Calculated properties

r2SCAN meta-GGA gives orthorhombic Ca2RhPdZn (space group Imm2, no. 44) a R at λ = 450 nm of 45 %, a R at λ = 550 nm of 47 %, a R at λ = 633 nm of 51 % and a R at λ = 650 nm of 51 %.